First-principles data

compound; symmetry; system; functional; result
tetragonal FeCo2Pt2Pd3; I4mm, No. 107; superlattice with a 1 + 1 repeat; DFT-PBEsol; spin polarization around the Fermi energy -38.13 %
orthorhombic ZrVCu; Imma, No. 74; same cell size and shape as ZrVIr; DFT-HSE06; "spin polarization around the Fermi energy -18.12 %; maximum atom-resolved spin moment 2.153 μB"
Sc2V3O8; C2/m; F substituting for O (next to 1 Sc and 2 V), 1 in 16; DFT-r2SCAN; "spin polarization around the Fermi energy 99.60 %; total magnetization of the cell 11 μB; maximum atom-resolved spin moment 1.563 μB"
tetragonal ErFe2Si2; I4/mmm, No. 139; -2% (001) biaxial strain; rev-vdW-DF2+U; "spin polarization around the Fermi energy -42.41 %; maximum atom-resolved spin moment 2.976 μB"